First-principles data

HSE06 + SOC run on Mg2HfZrN4 (space group P2/m), holes finished: maximum power factor per unit relaxation time (PF/τ) at 300 K = 17 ×10¹⁰ W/(m K² s), maximum power factor per unit relaxation time (PF/τ) at 600 K = 46 ×10¹⁰ W/(m K² s), maximum power factor per unit relaxation time (PF/τ) at 900 K = 78 ×10¹⁰ W/(m K² s)
DFT-r2SCAN run on Zn₂Pt₂MgSr (space group P3̄m1) finished: N(EF) including spin-orbit coupling = 0.36 per eV per atom